Ti<sub>4</sub>Mn [#87]; r2SCAN; single-crystal elastic constant C11 187 GPa; single-crystal elastic constant C12 111 GPa; single-crystal elastic constant C13 79.2 GPa; single-crystal elastic constant C33 271 GPa; single-crystal elastic constant C44 42.1 GPa; single-crystal elastic constant C66 56.1 GPa
amorphous Ta58Pb42 oxide; r2SCAN+rVV10 (remark: a learned potential made the glass); average Z*(O) -2.53 e; average Z*(Pb) 3.23 e; average Z*(Ta) 5.79 e